First-principles data

* cubic SrGeO$_3$ (strontium metagermanate) (space group No. 221): HSE06 hybrid DFT unit cell volume 54.75 Å³, number of formula units Z 1, volume per atom 10.95 Å³
* A15 OsNb$_3$: PET-OMAD-S (machine-learned potential) unit cell volume (8 atoms) 134.0 Å³, volume per atom 16.75 Å³